First-principles data

According to r2SCAN+rVV10, C20H17NO8S2 (P1, #1) has an elastic constant (C11) of 10.5 GPa, an elastic constant (C12) of 9.4 GPa, an elastic constant (C13) of 9.7 GPa, an elastic constant (C22) of 26.2 GPa, an elastic constant (C23) of 3.7 GPa and an elastic constant (C33) of 23.9 GPa.
At the r2SCAN+rVV10 level, Nb1 S8 Ti3 (R-3m, #166) shows an elastic constant (C11) of 155 GPa, an elastic constant (C12) of 33.2 GPa, an elastic constant (C13) of 11.0 GPa, an elastic constant (C33) of 42.0 GPa, an elastic constant (C44) of 5.2 GPa and an elastic constant (C14) of 0.6 GPa.
At the r2SCAN+rVV10 level, Se1 Te1 Ti1 (P2/m, #10) shows an elastic constant (C11) of 94.2 GPa, an elastic constant (C12) of 26.0 GPa, an elastic constant (C13) of 11.9 GPa, an elastic constant (C22) of 91.0 GPa, an elastic constant (C23) of 16.2 GPa and an elastic constant (C33) of 32.7 GPa.
At the r²SCAN level, Cu1 Ni1 (Pmma, #51) shows an elastic constant (C44) of 63.9 GPa, an elastic constant (C55) of 61.4 GPa and an elastic constant (C66) of 49.8 GPa.
According to r2SCAN+rVV10 and r2SCAN, KAl2(PO4)2F·4H2O (Pba2, #32) has an elastic constant (C11) of 111 GPa, an elastic constant (C12) of 58.0 GPa, an elastic constant (C13) of 18.7 GPa, an elastic constant (C22) of 119 GPa, an elastic constant (C23) of 36.8 GPa and an elastic constant (C33) of 103 GPa.
At the r²SCAN level, Al2 Gd3 (P4_2/mnm, #136) shows an elastic constant (C11) of 98.7 GPa, an elastic constant (C12) of 40.2 GPa, an elastic constant (C13) of 36.2 GPa, an elastic constant (C33) of 110 GPa, an elastic constant (C44) of 43.6 GPa and an elastic constant (C66) of 42.7 GPa.
According to r2SCAN+rVV10, Ge1 K1 Te3 (P-1, #2) has an elastic constant (C44) of 6.1 GPa, an elastic constant (C55) of 11.5 GPa, an elastic constant (C66) of 8.2 GPa, an elastic constant (C14) of -0.9 GPa, an elastic constant (C15) of -2.6 GPa and an elastic constant (C16) of 5.5 GPa.
At the r²SCAN level, Au8Al2Ge (C2/m) shows an elastic constant (C44) of 32.7 GPa, an elastic constant (C55) of 16.1 GPa, an elastic constant (C66) of 29.1 GPa, an elastic constant (C15) of -6.6 GPa, an elastic constant (C25) of -0.7 GPa and an elastic constant (C35) of -5.7 GPa.
At the r²SCAN level, SrIn2F6 (C2/c) (remark: elastically unstable) shows an elastic constant (C44) of -3.9 GPa, an elastic constant (C55) of 21.4 GPa, an elastic constant (C66) of 14.0 GPa, an elastic constant (C15) of 8.5 GPa, an elastic constant (C25) of -7.1 GPa and an elastic constant (C35) of 7.3 GPa.
According to r²SCAN, In2 Mg1 Pd3 (P-3m1, #164) has an elastic constant (C11) of 196 GPa, an elastic constant (C12) of 97.2 GPa, an elastic constant (C13) of 82.8 GPa, an elastic constant (C33) of 216 GPa, an elastic constant (C44) of 32.4 GPa and an elastic constant (C14) of -22.8 GPa.
According to r²SCAN, Ta3NbW (C2/m) has an elastic constant (C11) of 298 GPa, an elastic constant (C12) of 178 GPa, an elastic constant (C13) of 176 GPa, an elastic constant (C22) of 299 GPa, an elastic constant (C23) of 174 GPa and an elastic constant (C33) of 296 GPa.
According to r2SCAN+U, Ag2MnF8 (C2/m) has an elastic constant (C44) of 5.5 GPa, an elastic constant (C55) of 7.5 GPa, an elastic constant (C66) of 10.3 GPa, an elastic constant (C15) of -10.8 GPa, an elastic constant (C25) of -3.9 GPa and an elastic constant (C35) of -7.8 GPa.